Calculated properties

MoAm2Ra3O9 [#164] by DFT-r2SCAN -> formation energy -2.9 eV/atom
Nd3CuGe2 [Pnma] by DFT-r2SCAN -> density 7.09 g/cc, decomposition energy ΔE_d (compound minus competing phases) 19 meV/atom, density of states at the Fermi level 0.44 per eV per atom
ScBiSe3 [#11] by r2SCAN+rVV10 -> aa component of the lattice thermal conductivity tensor at 300 K (BTE with r2SCAN force constants) 1.54 W/mK, b-axis κ_l at T = 300 K obtained by solving the BTE with the r²SCAN functional 2.86 W/mK, κ_L along c at 300 K (r2SCAN-BTE) 1.35 W/mK, thermal-conductivity-weighted median phonon mean free path at 300 K from r2SCAN BTE calculations 37.2 nm, mean κ_lat at 300 K with no phonon–isotope scattering (r2SCAN phonon BTE) 1.98 W/mK, r2SCAN BTE 4ph share of heat-carrying phonon scattering at T = 300 K 8.7 %
calcium dialuminate [#15], (001) surface plane, 2 O termination above O, from the bulk band edges by DFT-HSE06 -> surface electron affinity 3.0 eV
cubic NiAl(110) deposited on orthorhombic Ca3AsN(100) by r2SCAN+rVV10 (remark: this method failed a lab check: work of separation) -> ideal work of separation (W_sep) 1.47 J m⁻²
melt-quenched amorphous (Ta2O5)0.201(GeO2)0.39(SiO2)0.312(Nb2O5)0.097 by r2SCAN+rVV10 (remark: a learned potential made the glass; the cells have voids) -> harmonic heat capacity at 500 K 0.508 kJ/(kg K), harmonic heat capacity at 600 K 0.532 kJ/(kg K)
AlInZn3S6 [#146] by DFT (LDA) -> hole conductivity effective mass (directional harmonic mean) 0.690 m₀
melt-quenched amorphous SiO2–TiO2 (91 mol% SiO2, 9 mol% TiO2) by r2SCAN+rVV10 (remark: a learned potential made the glass) -> harmonic heat capacity at 500 K 0.951 kJ/(kg K), harmonic heat capacity at 600 K 1.01 kJ/(kg K)